Calculations on Os3LuB2 [No. 191] with PBE yield an energy of formation of -0.3 eV per atom.

Calculations on WHf3O8 [No. 1] with revTPSS (remark: doubtful: it includes the strain energy of another functional's geometry) yield an energy of formation of -3.0 eV per atom.

With r2SCAN, we obtain for ScLuTm2O6 [No. 146] an energy of formation of -3.9 eV per atom.

With r2SCAN, we obtain for Ga2Cd2Er [No. 139] an energy of formation of -0.4 eV per atom.

With PBEsol, we obtain for CaAl2Si2-type Mg2BaAs2 an energy of formation of -1.0 eV per atom.

Calculations on CrAsO3 [No. 186] with r2SCAN+U yield an energy of formation of -1.8 eV per atom.

With PBE, we obtain for PdTaSi [No. 62] an energy of formation of -0.6 eV per atom.

With r2SCAN, we obtain for CsNaCrO4 [P3] an energy of formation of -2.1 eV per atom.

Calculations on PdHf2H2 [No. 139] with r2SCAN yield an energy of formation of -0.6 eV per atom.

With r2SCAN, we obtain for NiLa3N [No. 62] an energy of formation of -0.7 eV per atom.

Calculations on IrGaO4 [No. 65] with r2SCAN yield an energy of formation of -1.3 eV per atom.

Calculations on Ir4Os2BaP2 [No. 123] with r2SCAN yield an energy of formation of -0.5 eV per atom.

With PBE, we obtain for Ti2Nb2C3N [No. 139] (remark: doubtful: it includes the strain energy of another functional's geometry) an energy of formation of -1.0 eV per atom.

Calculations on Cu3BiI6 [No. 162] with r2SCAN+rVV10 yield an energy of formation of -0.3 eV per atom.

Calculations on BaCl2 [No. 189] with r2SCAN yield an energy of formation of -2.9 eV per atom. In experiments on BaCl2 (Pnma), the formation enthalpy is -860 kJ/mol (standard enthalpy, from Born-Haber cycle data).

With r2SCAN+rVV10, we obtain for CaMg2S3 [P-3m1] an energy of formation of -1.9 eV per atom.

Calculations on Co5Li3O10 [No. 12] with r2SCAN+U yield an energy of formation of -1.4 eV per atom.

Calculations on Cu2AgRu [No. 123] with MACE-MPA-0 (machine-learned potential) yield an energy of formation of 0.3 eV per atom.

Calculations on Be3Ni5Si4 [No. 166] with r2SCAN yield an energy of formation of -0.5 eV per atom.

With r2SCAN, we obtain for SnLaSi [No. 63] an energy of formation of -0.6 eV per atom.

With HSE06, we obtain for NaAlC2O6 [No. 155] an energy of formation of -1.9 eV per atom.

With r2SCAN+U, we obtain for ZnFeRhO4 [Imma] an energy of formation of -1.5 eV per atom.

Calculations on MoZnSr2N4 [No. 82] with PBE yield an energy of formation of -0.6 eV per atom.

With r2SCAN, we obtain for CsCo2AsTe [I4mm] an energy of formation of -0.3 eV per atom.